Simulation summary

At the PBEsol level, cubic CuSeS [P213] shows a cell volume (12 atoms) of 202.9 Å³.

At the r²SCAN+rVV10 level, monoclinic Cu2SiSe3 [Cc] shows a cell volume of 489.8 Å³, a number of formula units Z of 4 and a volume per atom of 20.41 Å³.

According to HSE06, TaCo3 [Pmmn] has a cell volume (Z = 2) of 103.3 Å³.

According to PBEsol, cubic RuTaAs [F-43m] has a cell volume (Z = 4) of 206.0 Å³ and a volume per atom of 17.17 Å³.